Simulation summary

Ti3CoIr2Rh3Al3 in No. 44 by r2SCAN -> heat of formation -0.98 eV atom⁻¹
TiPd4Au2 in No. 12 by r2SCAN -> product of resistivity and electron mean free path along the least favourable axis 16.7 ×10⁻¹⁶ Ω m²
BiInCl6 in No. 5 by r2SCAN+rVV10 -> ⟨V_Bader⟩(Bi) 20.4 Å^3, ⟨V_Bader⟩(In) 13.5 Å^3, ⟨V_Bader⟩(Cl) 32.1 Å^3
ZnHfN2 in No. 122, (001)-plane biaxial strain: +0.8% by PBEsol -> lowest Γ-point phonon frequency excluding acoustic modes (imaginary reported as negative) 133.6 cm-1, orientationally averaged electronic relative permittivity εr,∞ 6.910, long-wavelength index of refraction (isotropic average) 2.629, refractive index difference ne − no 0.040
In6S7 (hexaindium heptasulfide) in No. 11, ε_biax = -2.25% in the (010) plane, all other strains zero by PBEsol -> strain energy Es 8.581 meV/atom, mean in-plane stress σ∥ (positive = tensile) -2.709 GPa
HfNbInC in No. 164 by rev-vdW-DF2 -> DOS within ~0.4 eV of EF 0.345 states/eV per atom
C8H8B2F4 in No. 14 by r2SCAN+rVV10 -> elastic shear modulus 5.2 GPa, modulus of elasticity in tension 13.7 GPa, negative ratio of transverse to axial strain 0.33, ρ 1.64 g/cc, bulk modulus (K) 13.4 GPa, universal anisotropic index 2.9
MnSn2F6 in No. 15 by r2SCAN+U+rVV10 -> distance to the convex hull 57 meV/atom, ρ 4.45 g/cc, formation enthalpy with spin-orbit coupling -2.534 eV atom⁻¹
Pd5SnTe2 in No. 55 by r2SCAN -> net magnetic moment μ 0.00 Bohr magnetons per atom
Mn3Ge in No. 221, -3% [001] uniaxial strain by PBEsol+SOC -> net magnetic moment μ 1.25 Bohr magnetons per atom [measured: unstrained Mn3Ge (D0_22, I4/mmm): saturation moment per atom 0.23 μB (298 K, composition Mn3.4Ge)]
Cs3Tl2Cl9 (cesium enneachlorodithallate(III)) in No. 167 by r2SCAN+rVV10 -> square root of the per-axis mean-square displacement (MSD) of Cs at 0 K 0.052 angstrom, square root of the per-axis mean-square displacement (MSD) of Tl at 0 K 0.040 angstrom, square root of the per-axis mean-square displacement (MSD) of Cl at 0 K 0.066 angstrom
ScZrAuZn in No. 25 by r2SCAN -> volume scaling exponent of the magnetic moment 2.47